{"compound": "NaInOS", "space_group": "Pmc21", "method": "r²SCAN", "electron effective mass me* along the a direction [m_0]": 0.28, "electron effective mass me* along the c direction [m_0]": 0.34, "electron effective mass along the b axis [m_0]": 0.36}
{"compound": "Bi2HgO4", "space_group": "C2/m, no. 12", "method": "r2SCAN+rVV10", "electron effective mass along the b axis [m_0]": 0.51, "electron m* at 2° relative to [10−1] [m_0]": 0.80, "electron m* at 3° relative to [101] [m_0]": 1.5}
{"compound": "AgNb3O8", "space_group": "Ibam, no. 72", "method": "r²SCAN", "electron effective mass me* along the a direction [m_0]": 0.94, "electron effective mass along the b axis [m_0]": 2.4, "electron effective mass me* along the c direction [m_0]": 4.8}
{"compound": "Sr2BiNbO6", "space_group": "P4mm, no. 99", "method": "r²SCAN", "electron mass m* in the basal (ab) plane [m_0]": 2.1, "electron effective mass me* along the c direction [m_0]": 6.0}
{"compound": "Cs2Cd3Te4", "space_group": "Ibam, no. 72", "method": "r2SCAN+rVV10", "electron effective mass me* along the c direction [m_0]": 0.19, "electron effective mass me* along the a direction [m_0]": 0.24, "electron effective mass along the b axis [m_0]": 0.24}
{"compound": "Na3CuTi2S6", "space_group": "C2/m, no. 12", "method": "r²SCAN", "effective electron mass at 3° to the a* axis [m_0]": 1.4, "electron effective mass along the b axis [m_0]": 1.9, "conduction-band effective mass at 3° from the c axis [m_0]": 4.8}
{"compound": "LiTl2PSe4", "space_group": "I-4, no. 82", "method": "r2SCAN+rVV10", "electron mass m* in the basal (ab) plane [m_0]": 1.2, "electron effective mass me* along the c direction [m_0]": 0.57}
{"compound": "C16H8Br2O4", "space_group": "C2/c, no. 15", "method": "r2SCAN+rVV10", "conduction-band effective mass at 3° from the c axis [m_0]": 1.9, "electron effective mass along the b axis [m_0]": 5.0, "effective electron mass at 3° to the a* axis [m_0]": 13}
{"compound": "BiO(NO3)", "space_group": "Pcca", "method": "r2SCAN+rVV10", "electron effective mass me* along the c direction [m_0]": 0.97, "electron effective mass along the b axis [m_0]": 2.3, "electron effective mass me* along the a direction [m_0]": 2.9}
{"compound": "C9H7ClN2", "space_group": "P-1", "method": "r2SCAN+rVV10", "electron m* at 6° relative to [1−1−1] [m_0]": 1.8, "electron m* at 15° relative to the a axis [m_0]": 20, "electron m* at 22° relative to [01−1] [m_0]": 36}
{"compound": "BaRh2F12", "space_group": "P-1, no. 2", "method": "r2SCAN+rVV10", "electron m* at 18° relative to [110] [m_0]": 11, "electron m* at 19° relative to [1−10] [m_0]": 19}
{"compound": "titanite (CaTiSiO5)", "space_group": "C2/c, no. 15", "method": "r²SCAN", "conduction-band effective mass at 4° from the c axis [m_0]": 0.77, "effective electron mass at 4° to the a* axis [m_0]": 8.1, "electron effective mass along the b axis [m_0]": 8.5}
{"compound": "CaRuCl6", "space_group": "C2/m", "method": "r2SCAN+rVV10", "electron effective mass along the b axis [m_0]": 9.8, "effective electron mass at 11° to the a* axis [m_0]": 18, "conduction-band effective mass at 11° from the c axis [m_0]": 37}
{"compound": "TeCl", "space_group": "C2/m, no. 12", "method": "r2SCAN+rVV10", "electron effective mass along the b axis [m_0]": 0.15, "electron effective mass me* along the a direction [m_0]": 0.42, "me* (⊥ ab) [m_0]": 9.8}
{"compound": "Y(CO3)(OH)", "space_group": "P212121, no. 19", "method": "r²SCAN", "electron effective mass me* along the c direction [m_0]": 3.8, "electron effective mass me* along the a direction [m_0]": 4.4, "electron effective mass along the b axis [m_0]": 11}
{"compound": "KPbPuCl6", "space_group": "P42nm, no. 102", "method": "r2SCAN+rVV10", "electron mass m* in the basal (ab) plane [m_0]": 10}